According to r2SCAN0, cubic K<sub>2</sub>LiAlF<sub>6</sub> has a total magnetic moment of 0.00 μB per formula unit. According to r2SCAN+rVV10, Cs2GeCl4 (space group Cmcm) has a total magnetic moment of 0.00 μB per formula unit. According to DFT (PBE), CsI (space group Imma) has a total magnetic moment of 0.00 μB per formula unit. According to r2SCAN+SOC, Ag<sub>4</sub>Co (space group Ibam) (remark: doubtful: the run may have ended in a false, metastable or unconverged electronic or spin state; another spin order may be lower) has a total magnetic moment of 1.75 μB per formula unit. At the r2SCAN meta-GGA level, Mg<sub>5</sub>TeSe<sub>4</sub> (space group I-4) shows a total magnetic moment of 0.00 μB per formula unit. At the revTPSS level, Zr<sub>2</sub>FeCo<sub>3</sub> (space group R-3m) shows a total magnetic moment of 3.11 μB per formula unit. At the HSE06 hybrid DFT level, Na2LiMnH6 (space group P-3m1) (remark: another spin order may be lower) shows a total magnetic moment of 2.0 μB per formula unit. At the r2SCAN+rVV10 level, YBiTe<sub>3</sub> (space group R-3) shows a total magnetic moment of 0.00 μB per formula unit.